DFT results

hafnium antimonide (Hf2Sb) [I4/mmm, tetragonal]
functional: r2SCAN
Re(ε) at 633 nm: 13
imaginary relative permittivity (2nk) at 633 nm: 21

TaRh2Cu intermetallic [P4/mmm, tetragonal]
functional: r2SCAN
Re(ε) at 633 nm: 20
imaginary relative permittivity (2nk) at 633 nm: 36

Sr3Au4Al4 intermetallic [Immm, orthorhombic]
functional: r2SCAN
Re(ε) at 633 nm: -4.2
imaginary relative permittivity (2nk) at 633 nm: 13

Sc6IrGa5 intermetallic [Cmmm, orthorhombic]
functional: r2SCAN
Re(ε) at 633 nm: -1.0
imaginary relative permittivity (2nk) at 633 nm: 23

Ni6P2Sb4Sr3 [Immm, orthorhombic]
functional: r2SCAN
Re(ε) at 633 nm: -1.6
imaginary relative permittivity (2nk) at 633 nm: 12

MgRuCuGa intermetallic [Pmmm, orthorhombic]
functional: r2SCAN
Re(ε) at 633 nm: -0.76
imaginary relative permittivity (2nk) at 633 nm: 9.0

titanium nickel sulfide (Ti6NiS2) [P-62m, hexagonal]
functional: r2SCAN
Re(ε) at 633 nm: -2.4
imaginary relative permittivity (2nk) at 633 nm: 26

MnPt5 [Cmmm]
functional: r2SCAN
Re(ε) at 633 nm: -11
imaginary relative permittivity (2nk) at 633 nm: 26